Simulation summary

N3 Sc1 W1 (R3c, #161)
functional: HSE06
cell volume (hexagonal axes, Z = 6): 344.1 Å³

gamma′-vanadium pentoxide
functional: r2SCAN
cell volume: 385.8 Å³
number of atoms in the cell: 28
volume per atom: 13.78 Å³

Ba2SeH2 (P-3m1)
functional: r2SCAN
cell volume (5 atoms): 137.4 Å³

Al2 Co1 Sr1 (P2₁/m, #11)
functional: r2SCAN
cell volume: 166.2 Å³
number of atoms in the cell: 8